Calculated properties

## GaHgIr₂ [Pm3̄m, no. 221]
r²SCAN results
remark: doubtful: two programs disagree under PBEsol
energy relative to the ordered Fm3̄m structure: -108.1 meV/atom